Compound, Theory, Remark, Result
tetragonal GeO2(101)/MgTiO3(0001) interface, r²SCAN+rVV10 with HSE06 band edges, -, valence offset (film less substrate) -2.23 eV; conduction offset (film less substrate) -3.74 eV
hexagonal MoS2(0001)/CsBr(110) interface, r²SCAN+rVV10 with HSE06 band edges, -, valence offset (film less substrate) 0.69 eV; conduction offset (film less substrate) -3.43 eV
F-43m AlP(110) on I-42d AgGaTe2(101), r²SCAN+rVV10 with HSE06 band edges, -, valence offset (film less substrate) -1.03 eV; conduction offset (film less substrate) 0.175 eV
ErAuSn(110)/InGaAs2(112) [zincblende (110)] interface, r²SCAN+rVV10 with HSE06 band edges, 4f levels left out, valence offset (film less substrate) 0.63 eV; conduction offset (film less substrate) 0.10 eV
F-43m GaSb(110) on I-42d CuGaTe2(110), r²SCAN+rVV10 with dielectric-dependent hybrid r²SCAN band edges, -, valence offset (film less substrate) 0.32 eV
Ge3N4(10-10)/AlAs(110) interface, r²SCAN+rVV10 with HSE06 band edges, -, valence offset (film less substrate) -0.522 eV; conduction offset (film less substrate) 1.32 eV
GeSb2Te4(0001)/BaZnO2(0001) interface, r²SCAN+rVV10 with HSE06 band edges, -, valence offset (film less substrate) 1.80 eV; conduction offset (film less substrate) -1.95 eV
CaF2(110)/CdZnTe2(100) [zincblende (110)] interface, r²SCAN+rVV10 with HSE06 band edges, -, valence offset (film less substrate) -4.72 eV; conduction offset (film less substrate) 3.25 eV